Computed values

* HgTe4 (mercury telluride) (space group P3_121), temperature: 300, bands: hse06, carriers: electrons, doping: 19: perturbation theory (r2SCAN) electronic permittivity, as AMSET was given it 23.5